Calculated properties

According to PBE+U, Rb2Ni2Nb4O13 [C2/m, no. 12] has a cell volume V (42 atoms) of 610.3 Å³.

At the MACE-MPA-0 (machine-learned potential) level, Mo2WRh5 [Amm2, no. 38] shows a unit-cell volume (Z = 2) of 232.7 Å³ and a volume per atom of 14.54 Å³.

According to PET-OMat-S (machine-learned potential), Ca2TiFeO6 [P4/mmm, no. 123] has a unit cell volume (10 atoms) of 115.3 Å³.

At the DFT (PBE) level, magnesium chromate(VI) [Cmcm, no. 63] shows a conventional cell volume of 305.9 Å³ and a number of atoms in the cell of 24.

At the PET-OMat-S (machine-learned potential) level, RbBiS2 [R-3m, no. 166] shows a volume of the unit cell (hexagonal axes) of 352.8 Å³ and a number of formula units Z of 3.

At the r2SCAN+rVV10 level, LuAsSe [Pnma, no. 62] shows a unit cell volume of 251.2 Å³ and a number of atoms in the cell of 12.

At the r2SCAN+U level, BaV4O8 [C2/m, no. 12] shows a cell volume of 378.6 Å³ and a number of formula units Z of 2.

At the DFT (r2SCAN) level, base-centered orthorhombic (BCO) titanium nickelide shows a unit-cell volume (Z = 4) of 108.2 Å³ and a volume per atom of 13.52 Å³.